First-principles data

Ni2RhIr2 [P-3m1]
functional: r2SCAN + spin-orbit coupling
MCA constant: 7.18 MJ/m³
anisotropy energy E_ani: 1.4 meV per magnetic atom
μ₀H_K: 66 T
magnetic hardness parameter κ: 10.93
theoretical maximum energy product: 15 kJ/m³
spin magnetisation: 0.27 T

Ca4La2As3O2 [I4/mmm]
functional: r2SCAN meta-GGA
elastic modulus c11: 119 GPa
elastic modulus c12: 58.1 GPa
elastic modulus c13: 30.8 GPa
elastic modulus c33: 141 GPa
elastic modulus c44: 34.8 GPa
elastic modulus c66: 62.3 GPa

Sr2CaSnTe4 [P2/m], (111) surface, ending in Sr2CaSnTe4 over Sr2CaSnTe4
functional: r2SCAN+rVV10
surface relaxation Δz of the outer Te atoms (relative to the slab center, outward positive): 0.02 angstrom
surface relaxation Δz of the outer Sr atoms (relative to the slab center, outward positive): -0.06 angstrom
surface relaxation Δz of the outer Sn atoms (relative to the slab center, outward positive): -0.16 angstrom
surface relaxation Δz of the outer Ca atoms (relative to the slab center, outward positive): -0.17 angstrom

CaCu5-type lanthanum pentanickel
functional: r2SCAN meta-GGA
5d orbital population per La atom (occupied states): 2.5
centre of gravity of the occupied La 5d states with respect to the Fermi energy: -2.92 eV
4f orbital population per La atom (occupied states): 0.3
centre of gravity of the occupied La 4f states with respect to the Fermi energy: -1.85 eV
3d orbital population per Ni atom (occupied states): 8.8
centre of gravity of the occupied Ni 3d states with respect to the Fermi energy: -1.90 eV

YMg2Ni [Cmcm]
functional: r2SCAN meta-GGA
density of electronic states at εF: 0.58 per eV per atom

PbSnTe2 [R3m], +2.4% uniaxial strain along [1-100], other dimensions held
functional: HISS
lowest zone-center optical phonon frequency (negative if imaginary): 36.75 cm⁻¹

ordered InP0.25As0.75 [P-4m2]
functional: r2SCAN meta-GGA
C33: 86.57 GPa
C44: 40.23 GPa
Poisson's ratio νH in the Hill approximation: 0.285
empirical Vickers hardness estimate: 4.581 GPa
longitudinal sound velocity vl (polycrystalline): 4.346 km/s
S-wave velocity of the polycrystalline material: 2.383 km/s

FeNi2Cu [Pmmm]
functional: r2SCAN meta-GGA
orbital-resolved DOS at EF for Fe 3d (eV⁻¹ per Fe atom): 0.62
orbital-resolved DOS at EF for Ni 3d (eV⁻¹ per Ni atom): 0.44
orbital-resolved DOS at EF for Cu 3d (eV⁻¹ per Cu atom): 0.14

Ca2Au3AlGe4 [P-4m2]
functional: r2SCAN meta-GGA
computed Eg: 0.00 eV

Mg3As2 [Ia-3], at 300 K
functional: r2SCAN meta-GGA
lattice thermal conductivity without isotope scattering: 5.1 W m-1 K-1
volumetric heat capacity at constant volume: 1.61 MJ/(m³ K)
mode-heat-capacity-weighted average anharmonic linewidth as a percentage of frequency: 1.1
percentage ratio of third-order to harmonic forces under classical thermal sampling: 20

Au2InSn [P4/mmm]
functional: DFT-LDA
remark: doubtful
average Fermi velocity: 9.231 10⁵ m/s

C9H10HoN3O9 [P-1]
functional: r2SCAN+rVV10
me* at 18° from the (010) plane normal: 4.8 m₀
effective mass of electrons at an angle of 15° to the crystallographic c axis: 14 m₀
effective electron mass at 18° to the a direction: 21 m₀

2H-copper indium oxide [P63/mmc], In_{i}, in the growth that favours it most
functional: r2SCAN with HSE06 band edges
remark: further charges may be stable
charge-state +2 formation energy (EF at the VB maximum): 2.25 eV
charge-state +1 formation energy (EF at the VB maximum): 2.71 eV

barium magnesium carbonate [R-3c], Ba_{Mg}
functional: DD-RSH-CAM
(1+/0) charge transition level above the VBM: 1.80 eV
(1+/0) charge transition level below the CBM: 7.27 eV
(0/1-) charge transition level above the VBM: 7.26 eV
(0/1-) charge transition level below the CBM: 1.81 eV
(1-/2-) charge transition level above the VBM: 7.38 eV
(1-/2-) charge transition level below the CBM: 1.68 eV

H2Te2O3F4 [Fdd2]
functional: r2SCAN+rVV10 shifted to the HSE06 gap
na(589 nm): 1.80
index of refraction for b-polarized light (589 nm): 1.81
refractive index along the c axis at 589 nm: 1.72

BeIn2S4 [I-42m]
functional: r2SCAN meta-GGA
energy above hull (E_hull): 19 meV/atom
cohesive energy (E_coh): 3.79 eV per atom
theoretical density: 3.81 g/cm^3

stannite CZTS, +1.5% uniaxial strain along [110]
functional: DFT (PBEsol)
strain-induced change in total energy: 1.109 meV/atom
stress along the uniaxial loading direction (positive for tension): 1.290 GPa

CoCuPd8 [Cmmm], at 6 GPa
functional: DFT (PBEsol)
mean atomic volume: 13.5 Å³/atom

sodium tetracyanoborate [Fd-3m]
functional: HSE06 hybrid DFT
computed smallest valence-to-conduction band separation at the same k-point: 8.21 eV
computed Eg (with SOC): 8.20 eV

Cs3LaTm2Te6 [C2/m]
functional: r2SCAN+rVV10 shifted to the HSE06 gap
zero-frequency electronic refractive index: 2.45
ε∞: 5.98
n(589 nm): 2.71
optical birefringence (λ → ∞): 0.106
refractive-index anisotropy at 589 nm: 0.192
optical absorption edge at 1 μm⁻¹ (direct transitions only): 2.77 eV

SrSc2Si3O10 [P21/m]
functional: r2SCAN meta-GGA
u_rms(Sr) along a at 298 K: 0.086 angstrom
rms vibrational amplitude of Sr in the b direction at 298 K: 0.083 angstrom
√⟨u_c²⟩ of Sr at 298 K: 0.082 angstrom
u_rms(Sc) along a at 298 K: 0.069 angstrom
rms vibrational amplitude of Sc in the b direction at 298 K: 0.069 angstrom
√⟨u_c²⟩ of Sc at 298 K: 0.064 angstrom

K5TiVOF12 [Cm]
functional: GW (G₀W₀@r2SCAN)
computed Eg: 6.06 eV

TiRu3Al2 [P4/mmm]
functional: r2SCAN meta-GGA
magnitude of the Al quadrupole coupling constant: 1.17 MHz
Al NQR frequency ν_NQR (highest line): 0.350 MHz

Sc4Bi3Te [Cmmm]
functional: PBEsol + spin-orbit coupling
critical temperature Tc (Coulomb pseudopotential μ* = 0.10): 0.00 K
critical temperature Tc (Coulomb pseudopotential μ* = 0.16): 0.00 K

MgSnN2 [Pna21]
functional: r2SCAN's bands fitted to HSE06's (with spin-orbit coupling)
HSE06+SOC band gap of the bands used: 2.28 eV

CsRbOsF6 [P312]
functional: r2SCAN meta-GGA
2p orbital population per F atom (occupied states): 5.6
fluorine 2p band centre (filled states only, valence band top at zero): -5.62 eV

Nb3Ru [P4/mmm]
functional: r2SCAN meta-GGA
theoretical density: 9.39 g/cm^3
energy above the convex hull of competing phases: 32 meV/atom
cohesive energy (E_coh): 6.61 eV per atom
total DOS at the Fermi energy: 0.64 per eV per atom

HfPdPt2 [P4/mmm]
functional: r2SCAN meta-GGA
Hf-site field-gradient asymmetry parameter: 0.00
electric field gradient Vzz at Pd: -6.67 ×10²¹ V/m²
Pd-site field-gradient asymmetry parameter: 0.00

alpha-Al2O3 [R-3c], N on O's site next to Zn on Al's site
functional: HSE06 hybrid DFT
Eb for EF at midgap (> 0 is attractive): -0.65 eV
Eb for EF at the CBM (> 0 is attractive): -0.65 eV
Eb for neutral defects (> 0 is attractive): 1.21 eV

Mo2NiRh [Pmmn]
functional: r2SCAN meta-GGA
plasma energy ħω_p: 5.19 eV
rms electron group velocity at EF: 4.71 ×10⁵ m/s
resistivity–mean free path product (ρλ): 9.26 ×10⁻¹⁶ Ω m²
lowest free-carrier plasma energy: 4.45 eV
highest plasma frequency ωp in any direction: 6.04 eV
best-axis ρλ: 7.30 ×10⁻¹⁶ Ω m²

AgRhNpO6 [P-31c]
functional: r2SCAN meta-GGA
maximum spin moment within an atomic sphere: 1.02 Bohr magnetons

Rb3Cr(OH)6 [R-3c]
functional: r2SCAN+U
electric field gradient Vzz at H: 4.61 ×10²¹ V/m²
H-site field-gradient asymmetry parameter: 0.02
magnitude of the H quadrupole coupling constant: 0.319 MHz
H NQR frequency ν_NQR (highest line): 0.241 MHz